Computed values

Within r2SCAN+U, Na23Tb3Mn10O36 (P1, #1) is found to have a ρ_calc of 4.52 g/cm3 and an energy above the convex hull of competing phases of 43 meV atom⁻¹.